Crystal  Space group  Method  Heat of formation [eV per atom]
Al1 As2 In2 Sb1  Cm, no. 8  rev-vdW-DF2  -0.21
Cu1 In1 Ni2 Sb1  P3m1, no. 156  r2SCAN+rVV10  -0.12
Sr3Pt4Al4  I-43m  r2SCAN  -0.98
ZnPdTeO6  P42nm  r2SCAN+rVV10  -1.06